SmCoSi (P4/nmm, tetragonal); r2SCAN meta-GGA; formation enthalpy: -0.69 eV per atom
W2CuP3 (C2/m); r2SCAN meta-GGA; 5d-projected local density of states at the Fermi level per eV per tungsten atom: 0.65; 3d-projected local density of states at the Fermi level per eV per copper atom: 0.087; 3p-projected local density of states at the Fermi level per eV per phosphorus atom: 0.16
Sr₁₂PbBi₅PtSc₅O₃₆(010) (P1, triclinic); r2SCAN meta-GGA (remark: may be polar); surface energy per unit area: 1.19 J/m2
La₄AgN₂ (Cmcm, orthorhombic); r2SCAN meta-GGA; mean net atomic charge of La from Bader analysis: 1.32 e; mean net atomic charge of Ag from Bader analysis: -1.63 e; mean net atomic charge of N from Bader analysis: -1.82 e
BaAg₃Si₂ (C2/m, monoclinic); r2SCAN meta-GGA; shear modulus G: 28.2 GPa; modulus of elasticity in tension: 74.3 GPa; negative ratio of transverse to axial strain: 0.32; mass density: 6.66 g/cc; bulk modulus B: 66.9 GPa; universal anisotropic index: 0.82
MnV₃(PO₄)₄ (Pm, monoclinic); HSE06 hybrid DFT; magnitude of the largest Mn magnetic moment within atomic spheres: 4.03 μB; magnitude of the largest V magnetic moment within atomic spheres: 1.54 μB
cubic Mo₃Si (100)/cubic ZrC (100); r2SCAN+rVV10; work of separation: 3.88 J/m2; shortest nearest-neighbor distance across the interface: 2.02 Å; contact potential difference Φ(Mo₃Si) − Φ(ZrC): -0.10 eV
La3Ni4Ga2 (C2/m), (010) surface, ending in La3Ni4Ga2 over La3Ni4Ga2; r2SCAN meta-GGA; displacement of surface gallium atoms away from the middle of the slab: -0.03 Å